{"formula": "Mg4Pd2GeSi", "sg": "P-6m2", "xc": "r2SCAN meta-GGA", "resistivity–mean free path product along the worst axis [×10⁻¹⁶ Ω m²]": 38.9}
{"formula": "tetragonal Sc5SiSe4", "sg": "I4/m, No. 87", "xc": "r2SCAN meta-GGA", "resistivity–mean free path product along the worst axis [×10⁻¹⁶ Ω m²]": 18.7}
{"formula": "Sc3PdCu2In3", "sg": "P-62m", "xc": "r2SCAN meta-GGA", "resistivity–mean free path product along the worst axis [×10⁻¹⁶ Ω m²]": 45.9}
{"formula": "Ba2MnS4", "sg": "I4/mmm", "xc": "r2SCAN+rVV10", "resistivity–mean free path product along the worst axis [×10⁻¹⁶ Ω m²]": 57.7, "spin polarization of the current [%]": 76}
{"formula": "tetragonal Ga3Ni4Y2Si", "sg": "P-4m2, No. 115", "xc": "r2SCAN meta-GGA", "resistivity–mean free path product along the worst axis [×10⁻¹⁶ Ω m²]": 20.6, "spin polarization of the current [%]": 14}
{"formula": "BaAu2Zn2", "sg": "P4/nmm", "xc": "r2SCAN meta-GGA", "resistivity–mean free path product along the worst axis [×10⁻¹⁶ Ω m²]": 25.1}
{"formula": "monoclinic Y5AsTe5", "sg": "C2/m, No. 12", "xc": "r2SCAN+rVV10", "resistivity–mean free path product along the worst axis [×10⁻¹⁶ Ω m²]": 36.7}
{"formula": "tetragonal RhLaAs", "sg": "I4_1md, No. 109", "xc": "r2SCAN meta-GGA", "resistivity–mean free path product along the worst axis [×10⁻¹⁶ Ω m²]": 33.3}
{"formula": "hexagonal Ni12La2P7", "sg": "P-6, No. 174", "xc": "r2SCAN meta-GGA", "resistivity–mean free path product along the worst axis [×10⁻¹⁶ Ω m²]": 56.9}
{"formula": "rhombohedral ZnHf4C2N", "sg": "R-3m, No. 166", "xc": "r2SCAN meta-GGA", "resistivity–mean free path product along the worst axis [×10⁻¹⁶ Ω m²]": 39.5}
{"formula": "MgZr2Ag", "sg": "P4mm", "xc": "r2SCAN meta-GGA", "resistivity–mean free path product along the worst axis [×10⁻¹⁶ Ω m²]": 17.8}
{"formula": "FeCo7Ni2", "sg": "P-1", "xc": "r2SCAN meta-GGA", "resistivity–mean free path product along the worst axis [×10⁻¹⁶ Ω m²]": 9.16, "spin polarization of the current [%]": 76}
{"formula": "tetragonal Pt3FeLa2Ge4", "sg": "P-4m2, No. 115", "xc": "r2SCAN meta-GGA", "resistivity–mean free path product along the worst axis [×10⁻¹⁶ Ω m²]": 79.3}
{"formula": "rhombohedral MnV3", "sg": "R-3m, No. 166", "xc": "r2SCAN meta-GGA", "resistivity–mean free path product along the worst axis [×10⁻¹⁶ Ω m²]": 13.4}
{"formula": "tetragonal BiZnPd6", "sg": "P4/mmm, No. 123", "xc": "r2SCAN meta-GGA", "resistivity–mean free path product along the worst axis [×10⁻¹⁶ Ω m²]": 15.6}
{"formula": "tetragonal AgPd14Zr", "sg": "P4/mmm, No. 123", "xc": "r2SCAN meta-GGA", "resistivity–mean free path product along the worst axis [×10⁻¹⁶ Ω m²]": 12.9}